Calculated properties

CsK2Co3Se6 (cesium potassium cobalt selenide) [C2/m]; HSE06; unit-cell volume (24 atoms): 530.9 Å³
Bi2Te2Se [Immm]; r2SCAN+D4; unit-cell volume: 338.3 Å³; number of atoms in the cell: 10; volume per atom: 33.83 Å³
MnP-type NiSi [Pnma]; PW91; unit-cell volume: 98.02 Å³; number of formula units Z: 4; volume per atom: 12.25 Å³
Pb3Sb4O9 [R3]; r²SCAN; unit-cell volume (hexagonal axes, Z = 3): 913.0 Å³; volume per atom: 19.02 Å³
SiI4 [Pa-3]; vdW-DF2; unit-cell volume: 1863 Å³; number of atoms in the cell: 40
In2S3 [R-3c]; PET-OMAD-S (machine-learned potential); unit-cell volume (hexagonal axes, Z = 6): 659.5 Å³; volume per atom: 21.98 Å³
TaMo3S6Se2 [Pm]; GFN1-xTB (tight binding); unit-cell volume (12 atoms): 213.6 Å³; volume per atom: 17.80 Å³
La3Mg2N4 [R-3m]; GGA-PBEsol; unit-cell volume (hexagonal axes): 429.3 Å³; number of formula units Z: 3
IrIn intermetallic [C2/m]; PET-MAD-S 1.6 (machine-learned potential); unit-cell volume: 365.4 Å³; number of formula units Z: 10
NaNi2AlO6 (sodium nickel aluminum oxide) [C2/m]; r2SCAN+rVV10; unit-cell volume: 397.2 Å³; number of formula units Z: 4
NdNpO2I2 [P4mm]; r2SCAN+rVV10; unit-cell volume: 150.4 Å³; number of atoms in the cell: 6; volume per atom: 25.07 Å³
Ru2Rh4CoPtAl8 [I4mm]; GGA-PBEsol; unit-cell volume: 417.9 Å³; number of atoms in the cell: 32
KNa2GaH6 [Fm-3m]; HSE06; unit-cell volume: 578.2 Å³; number of formula units Z: 4
FeSiO3 bridgmanite; r²SCAN; unit-cell volume: 167.6 Å³; number of formula units Z: 4; volume per atom: 8.380 Å³
Ag2HfWO6 [R3]; TPSS; unit-cell volume (hexagonal axes): 414.8 Å³; number of formula units Z: 3
CrVO4-III; GGA-PBE; unit-cell volume (Z = 4): 284.8 Å³